Simulation summary

When AuBiS2 (No. 156) is calculated with rev-vdW-DF2, the unit-cell volume is 108.1 Å³ and the number of formula units Z is 1.

We ran r2SCAN+D4 on H2O (I41md) and found that its unit-cell volume (Z = 4) is 119.5 Å³.

We ran GFN1-xTB (tight binding) on titanium diselenide (No. 14) and found that its unit-cell volume (12 atoms) is 234.7 Å³.

When La3Cu3Sn2Se2 (No. 199) is calculated with r2SCAN, the unit-cell volume (40 atoms) is 924.0 Å³.

When potassium bromide (No. 63) is calculated with PBEsol, the unit-cell volume is 348.9 Å³, the number of atoms in the cell is 8 and the volume per atom is 43.62 Å³.

When delafossite silver aluminate (No. 166) is calculated with r2SCAN+D4, the unit-cell volume (hexagonal axes, Z = 3) is 130.9 Å³.

When CoAl2 (I4/mmm) is calculated with PBE, the unit-cell volume is 77.39 Å³ and the number of formula units Z is 2.

When Li2CsAsI6 (No. 148) is calculated with HSE06, the unit-cell volume (hexagonal axes) is 1290 Å³ and the number of atoms in the cell is 30.

When CoNiGeSi (No. 6) is calculated with PBEsol, the unit-cell volume is 97.97 Å³ and the number of formula units Z is 2.

We ran r2SCAN+rVV10 on Mo3Al2 (No. 127) and found that its unit-cell volume (10 atoms) is 150.9 Å³ and its volume per atom is 15.09 Å³.

When CaNa2SiSTe3 (No. 8) is calculated with HSE06, the unit-cell volume (16 atoms) is 460.3 Å³.

We ran r2SCAN on PtCo3Si8 (No. 65) and found that its unit-cell volume (Z = 2) is 318.0 Å³.

We ran r2SCAN+U on Ba2CeMnO5 (No. 36) and found that its unit-cell volume is 597.2 Å³, its number of atoms in the cell is 36 and its volume per atom is 16.59 Å³.

When Ru3AlNi2 (No. 156) is calculated with BEEF-vdW, the unit-cell volume (6 atoms) is 78.74 Å³ and the volume per atom is 13.12 Å³.

We ran WC on ordered MgSe0.5Te0.5 (No. 156) and found that its unit-cell volume (4 atoms) is 120.9 Å³.

We ran PBEsol on HfSi4C5 (No. 156) and found that its unit-cell volume is 113.3 Å³ and its number of atoms in the cell is 10.